Simulation summary

zinc blende magnesium selenide, point defect Li_{Mg} by r²SCAN+rVV10 with HSE06 band edges (remark: further charges may be stable) => zero phonon line (electron capture at charge 0) 2.41 eV, relaxation energy (electron capture at charge 0) 0.74 eV, mean phonon energy (electron capture at charge 0) 28 meV, lower bound on the Huang Rhys factor (electron capture at charge 0) 26.2, classical barrier to nonradiative capture (electron capture at charge 0) 0.95 eV, emission peak if radiative (electron capture at charge 0) 1.68 eV
ZrSiO4 (space group I41/amd), interstitial Si by r²SCAN with HSE06 band edges => zero phonon line (hole capture at charge 0) 4.20 eV, relaxation energy (hole capture at charge 0) 1.29 eV, mean phonon energy (hole capture at charge 0) 65 meV, classical barrier to nonradiative capture (hole capture at charge 0) 1.63 eV, emission peak if radiative (hole capture at charge 0) 2.90 eV, emission width at 300 K (hole capture at charge 0) 0.74 eV
Cu2MgSiSe4 (space group Pmn21), point defect Al_{Mg} by HSE => zero phonon line (hole capture at charge 0) 1.92 eV, relaxation energy (hole capture at charge 0) 0.29 eV, mean phonon energy (hole capture at charge 0) 30 meV, lower bound on the Huang Rhys factor (hole capture at charge 0) 9.6, classical barrier to nonradiative capture (hole capture at charge 0) 2.26 eV, emission peak if radiative (hole capture at charge 0) 1.63 eV
yttrium carbonate (Y2(CO3)3) (space group I213), point defect F_{O}, site 12b at 0.48 0 0.25 by r²SCAN with HSE06 band edges (remark: further charges may be stable) => zero phonon line (hole capture at charge -1) 3.98 eV, relaxation energy (hole capture at charge -1) 1.78 eV, mean phonon energy (hole capture at charge -1) 95 meV, classical barrier to nonradiative capture (hole capture at charge -1) 0.68 eV, emission peak if radiative (hole capture at charge -1) 2.20 eV, emission width at 300 K (hole capture at charge -1) 0.99 eV
chalcopyrite cadmium germanium phosphide (space group I-42d), point defect P_{i} by r²SCAN with HSE06 band edges => zero phonon line (electron capture at charge +1) 0.85 eV, relaxation energy (electron capture at charge +1) 0.81 eV
ordered Ge0.5Si0.5O2 (space group P3121), point defect F_{O}, site 6c at 0.13 0.72 0.79 by r²SCAN with HSE06 band edges => zero phonon line (hole capture at charge 0) 4.27 eV, relaxation energy (hole capture at charge 0) 2.20 eV, mean phonon energy (hole capture at charge 0) 58 meV, lower bound on the Huang Rhys factor (hole capture at charge 0) 37.9, classical barrier to nonradiative capture (hole capture at charge 0) 0.49 eV, emission peak if radiative (hole capture at charge 0) 2.07 eV
TeSeO4 (space group Cc), Cl on O's site, site 4a at 0.5 0.25 0.82 by r²SCAN with HSE06 band edges => zero phonon line (electron capture at charge 0) 2.23 eV, relaxation energy (electron capture at charge 0) 1.67 eV
LiNb6Cl19 (space group Pmma), point defect S_{Cl}, site 4j at 0.15 0.5 0.93 by r²SCAN+rVV10 with HSE06 band edges => zero phonon line (hole capture at charge -1) 1.07 eV, relaxation energy (hole capture at charge -1) 0.27 eV, mean phonon energy (hole capture at charge -1) 34 meV, lower bound on the Huang Rhys factor (hole capture at charge -1) 7.8, classical barrier to nonradiative capture (hole capture at charge -1) 0.60 eV, emission peak if radiative (hole capture at charge -1) 0.80 eV